DFT results

SrYZn2 in P4/mmm
functional: r2SCAN
width of the hyperbolic frequency range: 0.00 eV
average interband ε₂ between 800 and 2500 nm: 26

LuCuIn in P-62m
functional: r2SCAN
width of the hyperbolic frequency range: 0.03 eV
average interband ε₂ between 800 and 2500 nm: 34

V3Fe in P4/mmm
functional: r2SCAN
width of the hyperbolic frequency range: 0.00 eV
average interband ε₂ between 800 and 2500 nm: 44

Ra5HO4 in C2/m
functional: r2SCAN
width of the hyperbolic frequency range: 0.00 eV
average interband ε₂ between 800 and 2500 nm: 2.2

FeNiRh6 in P4/mmm
functional: r2SCAN
width of the hyperbolic frequency range: 0.00 eV
average interband ε₂ between 800 and 2500 nm: 76

SrHg2Sn2 in C2/m
functional: r2SCAN
width of the hyperbolic frequency range: 0.00 eV
average interband ε₂ between 800 and 2500 nm: 32

Nb5W4Mo in P4/mmm
functional: r2SCAN
width of the hyperbolic frequency range: 0.00 eV
average interband ε₂ between 800 and 2500 nm: 28

La2ZnO2 in I4/mmm
functional: r2SCAN
width of the hyperbolic frequency range: 0.08 eV
average interband ε₂ between 800 and 2500 nm: 6.0

Sc3Pd4In in R-3m
functional: r2SCAN
width of the hyperbolic frequency range: 0.00 eV
average interband ε₂ between 800 and 2500 nm: 36

La2RuAuC in P4/mmm
functional: r2SCAN
width of the hyperbolic frequency range: 0.00 eV
average interband ε₂ between 800 and 2500 nm: 20

BaMgPt2Ga2 in P-3m1
functional: r2SCAN
width of the hyperbolic frequency range: 0.89 eV
average interband ε₂ between 800 and 2500 nm: 20

LaAg3In2 in C2/m
functional: r2SCAN
width of the hyperbolic frequency range: 0.00 eV
average interband ε₂ between 800 and 2500 nm: 45

Ca2Rh4PdSb3 in P-4m2
functional: r2SCAN
width of the hyperbolic frequency range: 0.00 eV
average interband ε₂ between 800 and 2500 nm: 33

Y2FeCoSi2 in P-4m2
functional: r2SCAN
width of the hyperbolic frequency range: 0.00 eV
average interband ε₂ between 800 and 2500 nm: 28

La2In8Sn in P4/mmm
functional: r2SCAN
width of the hyperbolic frequency range: 0.00 eV
average interband ε₂ between 800 and 2500 nm: 61

La2Pd3PtSi4 in P-4m2
functional: r2SCAN
width of the hyperbolic frequency range: 0.00 eV
average interband ε₂ between 800 and 2500 nm: 31